Computed values

formula & space group & system & theory & remark & result \\
\hline
V4CP2 & P-62m & C–P antisite pair, charge: 0 & r2SCAN & - & formation energy of a close antisite pair 2.42 eV \\
Sr13Al6Si8O & C2/m & - & r2SCAN & - & Drude plasma frequency 1.54 eV; root-mean-square Fermi velocity 3.23 ×10⁵ m/s; λ × ρ0 74.0 ×10⁻¹⁶ Ω m²; ωp,min 0.33 eV; maximum plasma energy ħω_p 2.47 eV; resistivity × MFP along the best axis 30.8 ×10⁻¹⁶ Ω m² \\
Pu(HPO3)2 & P-3m1 & neutral O vacancy, under oxygen-rich conditions & r²SCAN+rVV10 & - & formation energy E_f 4.7 eV \\
La2EuS4 & I-42d & at 300 kelvin & r2SCAN & - & median phonon mean free path for heat conduction 35 nm; median group speed of heat-conducting phonon modes 2.3 km s⁻¹; κ-weighted median phonon relaxation time 14 ps \\
Rb2Mo3As3 & P-6m2 & - & r²SCAN+rVV10 & - & resistivity–mean free path product along the worst axis 195 ×10⁻¹⁶ Ω m² \\
Pd2Cu & I4/mmm & - & LDA & - & atomic volume 13 A^3/atom \\
PuHBrCl & R3m & - & r²SCAN+rVV10 & - & ΔE_hull 0.0 meV atom⁻¹; cohesive energy Ec 3.93 eV per atom; calculated density 6.75 g cm⁻³; ΔHf (incl. SOC) -1.700 eV per atom \\
CsSn2Cl5 & I4/mcm & neutral Cs vacancy, under cesium-rich conditions & r²SCAN+rVV10 & - & E_f (unrelaxed) 5.67 eV \\
K2TlGdI6 & P21/c & - & r²SCAN+rVV10 & - & shear modulus μ 5 GPa; Young's modulus of elasticity 14 GPa \\
RbLiSeF6 & P312 & - & r²SCAN shifted to the HSE06 gap & - & static index of refraction (electronic only) 1.56; ε∞ 2.44; n at 589 nm 1.59; birefringence in the long-wavelength limit 0.006; birefringence (λ = 589 nm) 0.006; Abbe number Vd 31 \\
K2BaCu(NO2)6 & Fmmm & - & HSE06 & - & max abs(m) in Cu atomic spheres 0.67 μ_B \\
MnSb4Se7 & C2/m & neutral Se vacancy (next to 1 Mn and 3 Sb), 36-atom host supercell & r²SCANh & not the ground state & theoretical largest energy gap near the Fermi level 1.095 eV; theoretical energy gap between occupied and unoccupied states 1.095 eV; total spin moment per cell 15 μ_B; maximum spin magnetic moment on a single atom 4.494 μ_B \\